DFT results

At the DFT-PBEsol level, AlPbRe (P4/nmm) shows a unit cell volume (Z = 2) of 112.8 Å³.
At the hybrid DFT (HSE06) level, O<sub>2</sub>PTi<sub>3</sub> (P-3m1) shows a conventional cell volume of 67.59 Å³ and a number of formula units Z of 1.
According to DFT-PBEsol, GaAlP2 (P3m1) has a unit-cell volume (4 atoms) of 81.44 Å³.
At the DFT (r2SCAN) level, Ag<sub>5</sub>Mg<sub>4</sub>Zr (P4/mmm) shows a conventional cell volume (Z = 1) of 183.0 Å³ and a volume per atom of 18.30 Å³.
At the DFT (r2SCAN) level, As<sub>2</sub>MoRu<sub>2</sub>Ti (R3m) shows a cell volume (hexagonal axes) of 300.8 Å³ and a number of formula units Z of 3.
At the r2SCAN+D4 level, AgO (P4<sub>2</sub>/mmc) shows a cell volume (Z = 2) of 57.41 Å³.
At the MACE-MPA-0 (machine-learned potential) level, CoNbTa<sub>2</sub>W<sub>6</sub> (Amm2) shows a unit cell volume of 324.2 Å³ and a number of formula units Z of 2.
At the DFT (r2SCAN) level, N<sub>4</sub>TiY<sub>3</sub> (Pm) shows a volume of the conventional unit cell of 125.8 Å³, a number of formula units Z of 1 and a volume per atom of 15.73 Å³.